DFT results

Calculations on hexagonal Ta₄GeC₂As (P6̄m2) with r²SCAN yield an energy above hull of 5 meV/atom, a cohesive energy of 7.33 eV/atom, a states at Fermi level of 0.23 per eV per atom, an unenhanced Sommerfeld coefficient of 4.32 mJ/(mol K²), a density of 13.12 g/cm³ and a formation energy with spin-orbit coupling of -0.599 eV/atom.

With r²SCAN, we obtain for hexagonal Ca₂RhIn₃ (P6₃/mmc) an energy above hull of 39 meV/atom, a cohesive energy of 3.38 eV/atom, a states at Fermi level of 0.48 per eV per atom, an unenhanced Sommerfeld coefficient of 6.84 mJ/(mol K²) and a density of 6.27 g/cm³.

With r²SCAN, we obtain for monoclinic Pa₃Pd₂Si₄ (C2/m) an energy above hull of 0.0 meV/atom, a cohesive energy of 5.82 eV/atom, a states at Fermi level of 0.86 per eV per atom, an unenhanced Sommerfeld coefficient of 18.27 mJ/(mol K²), a density of 9.78 g/cm³ and a formation energy with spin-orbit coupling of -0.740 eV/atom.

With r²SCAN, we obtain for hexagonal AcFePdH₆ (P6̄m2) an energy above hull of 37 meV/atom, a cohesive energy of 3.26 eV/atom, a states at Fermi level of 0.45 per eV per atom, an unenhanced Sommerfeld coefficient of 9.54 mJ/(mol K²), a density of 7.32 g/cm³ and a formation energy with spin-orbit coupling of -0.332 eV/atom.

Calculations on HfTa2Ru3 (P4/mmm) with r²SCAN yield an energy above hull of 67 meV/atom, a cohesive energy of 7.37 eV/atom, a states at Fermi level of 0.81 per eV per atom, an unenhanced Sommerfeld coefficient of 11.46 mJ/(mol K²), a density of 14.49 g/cm³ and a formation energy with spin-orbit coupling of -0.518 eV/atom.

Calculations on orthorhombic Sr₄AlSi₃ (Pmm2) with r²SCAN yield an energy above hull of 18 meV/atom, a cohesive energy of 3.58 eV/atom, a states at Fermi level of 0.25 per eV per atom, an unenhanced Sommerfeld coefficient of 4.80 mJ/(mol K²) and a density of 3.29 g/cm³.

Calculations on rhombohedral MgIn (R3̄m) with r²SCAN yield an energy above hull of 20 meV/atom, a cohesive energy of 2.17 eV/atom, a states at Fermi level of 0.35 per eV per atom, an unenhanced Sommerfeld coefficient of 1.66 mJ/(mol K²) and a density of 4.96 g/cm³.

Calculations on orthorhombic CaCuZn₃ (Cmcm) with r²SCAN yield an energy above hull of 56 meV/atom, a cohesive energy of 2.28 eV/atom, a states at Fermi level of 0.36 per eV per atom, an unenhanced Sommerfeld coefficient of 4.20 mJ/(mol K²) and a density of 5.80 g/cm³.

With r²SCAN, we obtain for rhombohedral CaMg₂CuAu₄ (R3̄m) an energy above hull of 89 meV/atom, a cohesive energy of 3.39 eV/atom, a states at Fermi level of 0.29 per eV per atom, an unenhanced Sommerfeld coefficient of 5.52 mJ/(mol K²), a density of 10.31 g/cm³ and a formation energy with spin-orbit coupling of -0.510 eV/atom.

With r²SCAN, we obtain for tetragonal TaPdPtCu (I4̄m2) an energy above hull of 16 meV/atom, a cohesive energy of 5.89 eV/atom, a states at Fermi level of 0.37 per eV per atom, an unenhanced Sommerfeld coefficient of 3.48 mJ/(mol K²), a density of 15.48 g/cm³ and a formation energy with spin-orbit coupling of -0.481 eV/atom.

Calculations on tetragonal Ca₂Ga₃Al₅ (P4̄m2) with r²SCAN yield an energy above hull of 44 meV/atom, a cohesive energy of 3.38 eV/atom, a states at Fermi level of 0.26 per eV per atom, an unenhanced Sommerfeld coefficient of 6.2 mJ/(mol K²) and a density of 3.47 g/cm³.

With r²SCAN, we obtain for LaMgPt2Al2 (P-3m1) an energy above hull of 16 meV/atom, a cohesive energy of 5.06 eV/atom, a states at Fermi level of 0.52 per eV per atom, an unenhanced Sommerfeld coefficient of 7.38 mJ/(mol K²), a density of 8.49 g/cm³ and a formation energy with spin-orbit coupling of -1.019 eV/atom.